Ti6PdN (space group P-1) / r2SCAN / energy above the ground-state hull 86 meV atom⁻¹ / E_coh per atom 5.26 eV atom⁻¹ / N(E_F) 0.85 per eV per atom / γ_bare 15.92 mJ/(mol K²) / density 5.60 g cm⁻³
V3Mo3Au2 (space group R32) / PBEsol+DMFT / Sommerfeld coefficient γ 43.072 mJ/(mol K²)
WFe3Si2 (space group P4/mmm) / r2SCAN / energy above the ground-state hull 138 meV atom⁻¹ / E_coh per atom 5.33 eV atom⁻¹ / N(E_F) 0.37 per eV per atom / γ_bare 5.22 mJ/(mol K²) / density 10.07 g cm⁻³ / formation enthalpy with spin-orbit coupling -0.106 eV atom⁻¹
Ba3Nb2O2(PO4)4 (space group P-1) / r2SCAN / isochoric molar heat capacity at 50 K 108 J/(mol K) / isochoric molar heat capacity at 100 K 227 J/(mol K) / isochoric molar heat capacity at 200 K 373 J/(mol K) / isochoric molar heat capacity at 298 K 462 J/(mol K) / isochoric molar heat capacity at 600 K 591 J/(mol K) / isochoric molar heat capacity at 1000 K 640 J/(mol K)
Ta2CSe2 (space group P-3m1) / r2SCAN+rVV10 / energy above the ground-state hull 0.0 meV atom⁻¹ / E_coh per atom 6.88 eV atom⁻¹ / N(E_F) 0.16 per eV per atom / γ_bare 1.95 mJ/(mol K²) / density 10.22 g cm⁻³ / formation enthalpy with spin-orbit coupling -0.914 eV atom⁻¹
ZnMnAlS4 (space group Imma) / r2SCAN / isochoric molar heat capacity at 50 K 28.0 J/(mol K) / isochoric molar heat capacity at 100 K 81.2 J/(mol K) / isochoric molar heat capacity at 200 K 137.2 J/(mol K) / isochoric molar heat capacity at 298 K 155.4 J/(mol K) / isochoric molar heat capacity at 600 K 169.4 J/(mol K) / isochoric molar heat capacity at 1000 K 172.9 J/(mol K)
Mn6Sn2CN (space group P4/mmm) / r2SCAN, quasi-harmonic to first order, at constant pressure, with the electrons' part, if any / r2SCAN isobaric heat capacity at 300 K 227 J/(mol K)
CuMn2CrO6 (space group P1) / r2SCAN+U / phonon entropy at 50 K 5 J/(mol K) / phonon entropy at 100 K 28 J/(mol K) / phonon entropy at 200 K 95 J/(mol K) / phonon entropy at 298 K 161 J/(mol K) / phonon entropy at 600 K 310 J/(mol K) / phonon entropy at 1000 K 431 J/(mol K)
VB (space group P21/m) / PBEsol+DMFT / Sommerfeld coefficient γ 1.768 mJ/(mol K²)
La2CoB10 (space group Pbam) / r2SCAN / energy above the ground-state hull 0.0 meV atom⁻¹ / E_coh per atom 6.35 eV atom⁻¹ / N(E_F) 0.21 per eV per atom / γ_bare 6.4 mJ/(mol K²) / density 5.46 g cm⁻³
ScAgGe2 (space group P4/mmm) / r2SCAN / energy above the ground-state hull 142 meV atom⁻¹ / E_coh per atom 3.97 eV atom⁻¹ / N(E_F) 0.43 per eV per atom / γ_bare 4.04 mJ/(mol K²) / density 6.94 g cm⁻³
Cs8AuTl6In5 (space group R-3c), element: Au / r2SCAN+rVV10, harmonic, at constant volume / lattice specific heat at 298 K in the harmonic approximation (r2SCAN) 494 J/(mol K)
Y5Ti3N8 (space group R-3m) / PBEsol+DMFT / Sommerfeld coefficient γ 13.57 mJ/(mol K²)
Pd9AuSn2 (space group P4/mmm) / PBEsol+DMFT / Sommerfeld coefficient γ 11.46 mJ/(mol K²)
Pd3In7 (space group Im-3m) / r2SCAN / V(300 K) 21.75 Å³ per atom / density at 300 K 8.58 g cm⁻³ / static-lattice bulk modulus 86 GPa / B(0 K) 84 GPa / B(300 K) 80 GPa / isobaric heat capacity at 300 K 252 J/(mol K)
U3HfSb5 (space group P63/mcm) / r2SCAN+rVV10 / energy above the ground-state hull 0.0 meV atom⁻¹ / E_coh per atom 4.98 eV atom⁻¹ / N(E_F) 0.59 per eV per atom / γ_bare 12.42 mJ/(mol K²) / density 10.71 g cm⁻³ / formation enthalpy with spin-orbit coupling -0.683 eV atom⁻¹